{"compound": "dehydroxylated pyrophyllite (Al2Si4O11)", "space_group": "P-1", "method": "r²SCAN+rVV10", "pressure coefficient of the band gap dE_g/dP [meV/GPa]": 26.0, "calculated bandgap volume deformation potential α_V [eV]": -1.12, "calculated volume deformation potential of the minimum direct band gap [eV]": -1.12, "bulk modulus (K) [GPa]": 43.1}
{"compound": "C14H6CoKN2O8", "space_group": "I4_1/a", "method": "r²SCAN+rVV10", "pressure coefficient of the band gap dE_g/dP [meV/GPa]": 5.2, "calculated bandgap volume deformation potential α_V [eV]": -0.12, "calculated volume deformation potential of the minimum direct band gap [eV]": -0.12, "bulk modulus (K) [GPa]": 23.2}